Formula	Symmetry	Method	Mean phonon frequency (Mn) [cm-1]	Mean phonon frequency (Si) [cm-1]
B20 MnSi	P213, no. 198	r²SCAN	241	303